Rb4Sr2Ta3NbO14 (Amm2) | r2SCAN | bulk modulus 96 GPa
RbSmMo2O8 (Pbcn), interstitial H, in the growth that favours it most | r2SCAN with HSE06 band edges | defect formation energy at the valence band maximum (q = +1) -2.14 eV | defect formation energy at the valence band maximum (q = 0) 1.72 eV | defect formation energy at the valence band maximum (q = -1) 6.28 eV